Within r2SCAN+rVV10, monolayer PtSe2 on RuO2(110) is found to have an energy per unit area to separate the interface into unrelaxed slabs of 0.453 J/m², an interfacial separation d_int of 2.203 Å, a work function Φ of the contact of 5.462 eV and a change in E_vac after adding the 2D layer of -0.178 eV.
Within HSE06 + SOC, hole-type charge carriers in stannite InZn2CuS4 (I-42m, tetragonal) is found to have a peak relaxation-time-normalized power factor at 300 K of 17 ×10¹⁰ W/(m K² s), a peak relaxation-time-normalized power factor at 600 K of 48 ×10¹⁰ W/(m K² s) and a peak relaxation-time-normalized power factor at 900 K of 74 ×10¹⁰ W/(m K² s).
Within LDA, Tl2O (R-3m) (-0.75% uniaxial strain along [11-20]) is found to have a strain-induced change in total energy of 0.163 meV per atom and a uniaxial stress (+ tensile, − compressive) of -0.329 GPa.
LaMg4 (I4/m, tetragonal) was studied in PBEsol, where its computed bandgap equals 0.0 eV.
Pd4La3Ge2Si2 (Immm, orthorhombic) was studied in r2SCAN, where its 4s orbital population per Ge atom (occupied states) equals 1.4, its barycentre of the filled part of the Ge 4s band referenced to the Fermi energy equals -8.94 eV, its 4p orbital population per Ge atom (occupied states) equals 2.9, its barycentre of the filled part of the Ge 4p band referenced to the Fermi energy equals -3.03 eV, its 3p orbital population per Si atom (occupied states) equals 3.0 and its barycentre of the filled part of the Si 3p band referenced to the Fermi energy equals -2.44 eV.
Ir2RuNi (Pmmm, orthorhombic) was studied in r2SCAN, where its worst-axis ρ0λ equals 10.9 ×10⁻¹⁶ Ω m².
La3BO3N2(100) surface (Pnma, orthorhombic) (O termination above O and O) was studied in r2SCAN, where its surface energy σ equals 0.8 J/m².
TaTiCN (Imm2) was studied in r2SCAN, where its volume per atom equals 11 Å³ per atom.